At the r2SCAN with HSE06 band edges level, Al on Ge's site in Ba2MgGe2O7 [P-421m] shows a donor ionization energy (+1/0) of 4.80 eV, an acceptor ionization energy (0/-1) of 1.54 eV and a (0/-1) defect level below the bottom of the conduction band of 3.98 eV.

According to r2SCAN with HSE06 band edges, antisite As on the Nb sublattice (As_Nb) in NbO5As [P4/n] (remark: further charges may be stable) has a (+2/+1) defect level below the bottom of the conduction band of 3.82 eV, a (+1/0) defect level above the top of the valence band of 1.84 eV, a donor ionization energy (+1/0) of 3.00 eV, a (0/-2) defect level above the top of the valence band of 3.48 eV and a (0/-2) defect level below the bottom of the conduction band of 1.35 eV.

At the r2SCAN with HSE06 band edges level, N at the O position (N_O) in Ga2SrGe2O8 [P2_1/c] (crystallographic site 4e, x/a = 0.26, y/b = 0.63, z/c = 0.0) (remark: further charges may be stable) shows a (+3/+2) defect level below the bottom of the conduction band of 4.17 eV, a (+2/+1) defect level above the top of the valence band of 1.23 eV, a (+2/+1) defect level below the bottom of the conduction band of 3.92 eV, a (+1/0) defect level above the top of the valence band of 1.27 eV and a donor ionization energy (+1/0) of 3.87 eV.

According to HSE06 hybrid DFT, W at the Ta position (W_Ta) in Ta2O5 (tantalum oxide) [Cm] (position 2a, x/a = 0.48, y/b = 0, z/c = 0.45) has a donor ionization energy (+1/0) of 1.12 eV and an acceptor ionization energy (0/-1) of 4.49 eV.